Calculations on praseodymium oxide bromide (PrOBr) (P4/nmm, no. 129) with r²SCAN+rVV10 yield a vibrational entropy S_vib at T = 50 K of 10.8 J/(mol K), a vibrational entropy S_vib at T = 100 K of 33.0 J/(mol K), a vibrational entropy S_vib at T = 200 K of 68.1 J/(mol K), a vibrational entropy S_vib at T = 298 K of 93.3 J/(mol K), a vibrational entropy S_vib at T = 600 K of 142.2 J/(mol K) and a vibrational entropy S_vib at T = 1000 K of 179.7 J/(mol K).